* VGaFe2 [P4/mmm]: DFT (r2SCAN) softest optical mode frequency at q = 0 (negative if unstable) 159.8 cm⁻¹
* MgAsO3 [R-3]: r2SCAN+D4 softest optical mode frequency at q = 0 (negative if unstable) -76.52 cm⁻¹, orientationally averaged electronic relative permittivity ε_r,∞ 4.973, isotropically averaged refractive index n(λ → ∞) 2.230, n_e − n_o -0.072
* hexagonal MnCoGe [P63/mmc], +1.5% uniaxial strain along [11-20]: DFT-PBEsol softest optical mode frequency at q = 0 (negative if unstable) 99.41 cm⁻¹
* TaHfMo4 [P-3m1]: PET-OMat-S (machine-learned potential) softest optical mode frequency at q = 0 (negative if unstable) 119.6 cm⁻¹
* La2HfZrO7 [Cm]: DFT (r2SCAN) softest optical mode frequency at q = 0 (negative if unstable) 80.43 cm⁻¹, orientationally averaged electronic relative permittivity ε_r,∞ 3.547, isotropically averaged refractive index n(λ → ∞) 1.883
* BaMgZnGa2 [I-4m2]: MACE-MPA-0 (machine-learned potential) softest optical mode frequency at q = 0 (negative if unstable) 68.99 cm⁻¹
* ScAgCuIn [F-43m]: PET-OMat-S (machine-learned potential) softest optical mode frequency at q = 0 (negative if unstable) 99.09 cm⁻¹
* Cu3TaSSe3 [R3m]: DFT-PBEsol softest optical mode frequency at q = 0 (negative if unstable) 75.65 cm⁻¹, κ_l,avg (300 K) 5.622 W/(m·K), κ_lat ⊥ c at room temperature 5.599 W/(m·K), c-axis phonon thermal conductivity κ_ph at room temperature 5.668 W/(m·K), Tr(κ_L)/3 at room temperature with zero isotopic mass variance 5.684 W/(m·K)
* BaCdOSe [P6_3mc], -0.75% biaxial strain in the (0001) plane: DFT-PBEsol softest optical mode frequency at q = 0 (negative if unstable) 40.67 cm⁻¹, orientationally averaged electronic relative permittivity ε_r,∞ 5.678, isotropically averaged refractive index n(λ → ∞) 2.383, n_e − n_o -0.279
* KScS2 [P6_3/mmc]: MACE-MPA-0 (machine-learned potential) softest optical mode frequency at q = 0 (negative if unstable) 54.47 cm⁻¹
* Hg2Ge2N3As [C2]: DFT (r2SCAN) softest optical mode frequency at q = 0 (negative if unstable) 36.31 cm⁻¹
* CsRbH2S2 [Pm]: DFT (r2SCAN) softest optical mode frequency at q = 0 (negative if unstable) 27.39 cm⁻¹, orientationally averaged electronic relative permittivity ε_r,∞ 2.667, isotropically averaged refractive index n(λ → ∞) 1.633
* rhombohedral graphite (C) [R-3m], at 4.5 GPa: GFN1-xTB (tight binding) softest optical mode frequency at q = 0 (negative if unstable) 752.7 cm⁻¹
* HgBe4SSe4 [R3m]: DFT-PBEsol softest optical mode frequency at q = 0 (negative if unstable) 22.08 cm⁻¹
* Cr6SnPb [Pm-3]: MACE-MPA-0 (machine-learned potential) softest optical mode frequency at q = 0 (negative if unstable) 61.89 cm⁻¹
* monoclinic ZrO2 [P21/c], at 5 GPa: DFT-PBEsol softest optical mode frequency at q = 0 (negative if unstable) 152.7 cm⁻¹, κ_l,avg (300 K) 13.49 W/(m·K), Tr(κ_L)/3 at room temperature with zero isotopic mass variance 13.65 W/(m·K); vs observed: ZrO2 (monoclinic, P21/c) at ambient pressure: thermal conductivity 7.1 W/(m K) (ceramic, 298 K)
* SrPdSi3 [I4mm]: DFT (r2SCAN) softest optical mode frequency at q = 0 (negative if unstable) 128.3 cm⁻¹
* VAg3 [Pm-3m]: SevenNet-l3i5 (machine-learned potential) softest optical mode frequency at q = 0 (negative if unstable) 93.33 cm⁻¹
* Zr2SnS6 [P-3m1]: r2SCAN+rVV10 softest optical mode frequency at q = 0 (negative if unstable) 23.68 cm⁻¹
* Ba2MnTeO6 [Fm-3m], +0.75% biaxial strain in the (001) plane: DFT-PBEsol (remark: not the ground state) softest optical mode frequency at q = 0 (negative if unstable) 97.26 cm⁻¹
* Fr2MgZnI6 [P-3m1]: DFT (r2SCAN) softest optical mode frequency at q = 0 (negative if unstable) 23.71 cm⁻¹, orientationally averaged electronic relative permittivity ε_r,∞ 3.655, isotropically averaged refractive index n(λ → ∞) 1.912, n_e − n_o 0.041
* Lu2Hf2O7 [C2/m]: hybrid DFT (HSE06) softest optical mode frequency at q = 0 (negative if unstable) 66.83 cm⁻¹
* K3Sc3Se2STe3 [Cm], +1.6% uniaxial strain along [100]: DFT (r2SCAN) softest optical mode frequency at q = 0 (negative if unstable) 85.25 cm⁻¹, orientationally averaged electronic relative permittivity ε_r,∞ 6.545, isotropically averaged refractive index n(λ → ∞) 2.558
* TiOs2Sn [Fm-3m]: hybrid DFT (HSE06) softest optical mode frequency at q = 0 (negative if unstable) 185.1 cm⁻¹
* Hf2ZrS3Se3 [P3m1], at 0.5 GPa: HSE06+D3 softest optical mode frequency at q = 0 (negative if unstable) 15.79 cm⁻¹
* Ge8SiC [Imm2], -3.6% biaxial strain in the (001) plane, other dimensions held: PET-OMAD-S (machine-learned potential) softest optical mode frequency at q = 0 (negative if unstable) 48.75 cm⁻¹
* ZnCo2In [P4/mmm]: DFT-PBEsol softest optical mode frequency at q = 0 (negative if unstable) 81.56 cm⁻¹
* PbSnSSe [P2/m], -1.6% biaxial strain in the (010) plane: DFT (r2SCAN) softest optical mode frequency at q = 0 (negative if unstable) -85.65 cm⁻¹
* In2Al3As5 [I-4m2], at 2 GPa: DFT-PBEsol softest optical mode frequency at q = 0 (negative if unstable) 45.28 cm⁻¹
* matlockite-type BaFCl [P4/nmm]: PBEsol+D3 softest optical mode frequency at q = 0 (negative if unstable) 79.76 cm⁻¹
* SbCuTe2 [P2_1/m]: PET-OMat-S (machine-learned potential) softest optical mode frequency at q = 0 (negative if unstable) 33.76 cm⁻¹
* Li2Sr2BrCl5 [P1]: DFT (r2SCAN) softest optical mode frequency at q = 0 (negative if unstable) 64.30 cm⁻¹